Computed values

crystal  symmetry  functional  density of states within about 0.4 eV of the Fermi level [states/eV per atom]
Au1 Ba1 In1 Zn1  No. 160  r2SCAN  0.624